## cubic N4 Ti3 V1 in Pm-3m, double counting: fixed, bands: r2scan, kelvin: 600
r²SCAN+DMFT at 600 K with a fixed double counting, paramagnetic results
paramagnet's gap by DMFT: 0.0 eV
paramagnet's largest lasting local moment along one axis by DMFT: 1.10 μB
largest instantaneous local moment along one axis by DMFT: 2.01 μB

## V8Al3 in C2/m
r²SCAN+DMFT at 600 K with a fixed double counting, paramagnetic results
paramagnet's gap by DMFT: 0.0 eV
mass enhancement by DMFT: 1.29
electronic heat capacity coefficient γ by DMFT, per formula unit: 33.1 mJ/(mol K²)
largest instantaneous local moment along one axis by DMFT: 1.87 μB
paramagnet's largest lasting local moment along one axis by DMFT: 0.28 μB